Simulation summary

Q: What does r²SCAN+U give for LaCoSeO6 [P312]?
A: The F_vib(50 K) is 76 meV atom⁻¹, the F_vib(100 K) is 75 meV atom⁻¹, the F_vib(200 K) is 67 meV atom⁻¹, the F_vib(298 K) is 53 meV atom⁻¹, the F_vib(600 K) is -23 meV atom⁻¹ and the F_vib(1000 K) is -179 meV atom⁻¹.

Task: estimate the r2SCAN meta-GGA result for Zr₆As₂O [C2/m] (remark: metallic, and in good metals electrons carry most of the heat).
Answer: K/μ 2.10, longitudinal wave velocity 5.70 km s⁻¹, sound velocity vT (shear mode) 3.08 km s⁻¹, mean sound speed 3.43 km s⁻¹, Debye temperature 386 K and minimum lattice thermal conductivity 0.94 W/m·K

Q: What does r²SCAN+U give for CaMnGeO₄ [Pnma]?
A: The ΔE_hull is 0.0 meV atom⁻¹ and the theoretical density is 4.08 g/cm3.

Task: estimate the HSE06 hybrid DFT result for Ga on Sb's site next to a vacancy of Sb in zinc-blende GaSb [F-43m] (remark: Ga_Sb–v_Sb(-3) can rearrange into a lower defect; the host may rearrange around Ga_Sb–v_Sb(-3); Ga_Sb–v_Sb can rearrange into a lower defect).
Answer: magnetic moment (q = -3) 0 μ_B